r²SCAN+rVV10 gives trigonal strontium magnesium arsenide SrMg2As2 (P-3m1) a magnetization M of 0.00 μB/atom.
GGA-PBEsol predicts that tetragonal Cr-Mo-Zn compound Cr2MoZn12 (I4/m) (constrained to the Cr2MoAu12 lattice) has a magnetization M of 0.50 μB/atom.
r²SCAN predicts that Sc2N (P63mc) has a magnetization M of 0.00 μB/atom.
r²SCAN+rVV10 predicts that orthorhombic sodium yttrium tin telluride NaYSnTe3 (Imm2) has a magnetization M of 0.00 μB/atom.
r²SCAN gives monoclinic Ac2RuO6H (P2_1/c) a magnetization M of 0.00 μB/atom.
r²SCAN+U gives monoclinic RbNp(PO4)2 (C2/m) a magnetization M of 0.17 μB/atom.
r²SCAN predicts that rhombohedral strontium lead iridium oxide Sr9Pb3Ir8O36 (R3) has a magnetization M of 0.00 μB/atom.
r²SCAN predicts that orthorhombic hafnium cobalt germanide Hf2CoGe (Amm2) has a magnetization M of 0.00 μB/atom.